Calculated properties

monoclinic O₃SeSr in P2₁/c, S_O, site 4e at 0.35 -0.06 0.77
functional: DD-RSH-CAM
transition level (0/4+) above E_v: 1.65 eV
transition level (0/4+) below E_c: 5.97 eV

Y4Al2O9 in P21/c, Al vacancy, site 4e at 0.09 0.68 0.38
functional: HSE06
remark: further charges may be stable
acceptor level (−/0) above E_v: 2.21 eV
acceptor level (−/0) below E_c: 3.91 eV
transition level (3−/−) above E_v: 2.70 eV
transition level (3−/−) below E_c: 3.42 eV

monoclinic ZrO2 in P21/c, Cl on O's site next to Sc on Zr's site
functional: r²SCAN
remark: the host may rearrange around Cl_O–Sc_Zr(+4)
transition level (2+/4+) above E_v: -0.42 eV

tetragonal AgGaS₂, Sr_Ag
functional: HSE06
donor level (0/+) above E_v: 2.25 eV
donor level (0/+) below E_c: 0.03 eV

orthorhombic CaSnSr in Pnma, Li_Ca
functional: HSE06
acceptor level (−/0) above E_v: 0.01 eV
acceptor level (−/0) below E_c: 0.66 eV

ZnSiSb2 in I-42d, Sb on Si's site
functional: r²SCAN+rVV10 with HSE06 band edges
remark: further charges may be stable
donor level (0/+) above E_v: 0.76 eV
donor level (0/+) below E_c: 0.42 eV

kesterite Cu₂GeS₄Zn in I4̄, Li_Zn
functional: HSE06
acceptor level (−/0) above E_v: 0.07 eV
acceptor level (−/0) below E_c: 1.83 eV

alpha-quartz O₂Si in P3₂21, C_O-Kᵢ complex
functional: r²SCAN
donor level (0/+) above E_v: 2.60 eV
acceptor level (−/0) above E_v: 3.39 eV

rhombohedral O₆Pb₂TiZr in R3m, Nb_Zr
functional: r²SCAN with HSE06 band edges
donor level (0/+) above E_v: 3.26 eV
donor level (0/+) below E_c: 0.62 eV
acceptor level (−/0) above E_v: 3.30 eV
acceptor level (−/0) below E_c: 0.58 eV

trigonal BaO₆Sb₂ in P3̄1m, Sbᵢ
functional: HSE06
remark: further charges may be stable
transition level (3+/5+) above E_v: 1.86 eV
transition level (3+/5+) below E_c: 2.97 eV
triple donor level (2+/3+) above E_v: 2.97 eV
triple donor level (2+/3+) below E_c: 1.86 eV
double donor level (+/2+) above E_v: 3.14 eV
double donor level (+/2+) below E_c: 1.69 eV

orthorhombic In₄Se₃ in Pnnm, Cl_Se, site 4g at 0.34 0.42 0
functional: HSE06
donor level (0/+) above E_v: 0.60 eV
donor level (0/+) below E_c: 0.00 eV

cubic BaZrO3 in Pm-3m, interstitial Zr
functional: HSE06
remark: further charges may be stable
acceptor level (−/0) above E_v: 4.38 eV
acceptor level (−/0) below E_c: 0.31 eV

monoclinic ordered Ga₀.₇₅Al₀.₂₅N in Cm, Hᵢ
functional: r²SCAN with HSE06 band edges
transition level (−/+) above E_v: 2.78 eV
transition level (−/+) below E_c: 0.95 eV

2H-MoSe2 in P63/mmc, F on Se's site
functional: r²SCAN+rVV10 with HSE06 band edges
donor level (0/+) above E_v: 0.76 eV
donor level (0/+) below E_c: 0.63 eV
acceptor level (−/0) above E_v: 1.36 eV
acceptor level (−/0) below E_c: 0.03 eV

monoclinic CaO₆P₂ in Cc, C_O, site 4a at 0.11 0.1 0.54
functional: DD-RSH-CAM
double acceptor level (2−/−) above E_v: 7.24 eV
double acceptor level (2−/−) below E_c: 3.26 eV

tetragonal Mo₃O₁₂Y₂ in P4̄2₁m, Cl_O, site 8f at 0.04 0.81 0.1
functional: r²SCAN with HSE06 band edges
donor level (0/+) above E_v: 4.00 eV
donor level (0/+) below E_c: 1.02 eV

h-BN in P6₃/mmc, N_B
functional: r²SCAN+rVV10 with HSE06 band edges
remark: further charges may be stable
double donor level (+/2+) above E_v: 0.23 eV
double donor level (+/2+) below E_c: 5.29 eV
donor level (0/+) above E_v: 1.89 eV
donor level (0/+) below E_c: 3.63 eV

In3GaO6 in Ia-3, Co on Ga's site
functional: r²SCAN with HSE06 band edges
double donor level (+/2+) above E_v: 0.38 eV
double donor level (+/2+) below E_c: 2.37 eV
donor level (0/+) above E_v: 1.23 eV
donor level (0/+) below E_c: 1.51 eV
acceptor level (−/0) above E_v: 2.56 eV

c-In₂O₃, Mg_In-Sn_In complex
functional: HSE06
donor level (0/+) above E_v: 0.52 eV
donor level (0/+) below E_c: 2.08 eV

dehydroxylated pyrophyllite (Al2Si4O11) in P-1, B on Si's site, site 2i at 0.23 0.51 0.7
functional: r²SCAN+rVV10 with HSE06 band edges
remark: further charges may be stable
acceptor level (−/0) above E_v: 2.12 eV
acceptor level (−/0) below E_c: 4.00 eV

zinc-blende ZnSe in F-43m, Zn vacancy
functional: r²SCAN with HSE06 band edges
double acceptor level (2−/−) above E_v: 0.98 eV
double acceptor level (2−/−) below E_c: 1.44 eV

wurtzite AlN in P6₃mc, Si_Al-V_N complex
functional: HSE06
remark: Si_Al–v_N(+4) may not be converged
transition level (2+/4+) above E_v: 0.53 eV
transition level (2+/4+) below E_c: 5.07 eV

orthorhombic BaMgO₂ in Cmcm, Li_Mg
functional: DD-RSH-CAM
remark: further charges may be stable
acceptor level (−/0) above E_v: 2.12 eV
acceptor level (−/0) below E_c: 4.11 eV

monoclinic C₁₀Cl₈ in P2₁/c, S_Cl, site 4e at 0.47 0.5 0.16
functional: r²SCAN+rVV10 with HSE06 band edges
acceptor level (−/0) above E_v: 1.70 eV
acceptor level (−/0) below E_c: 1.21 eV